DFT results

When H₁₂MoN₄O₄Pd [I4₁/amd] is calculated with r2SCAN + SOC, the r2SCAN gap with the coupling is 3.44 eV.